Within PBEsol, intermetallic MoRu5 in P-6m2 is found to have a room-temperature resistivity of 12.5 micro-ohm cm.
Within PBEsol, intermetallic PtRhCu6 in P-6m2 is found to have a room-temperature resistivity of 9.1 micro-ohm cm.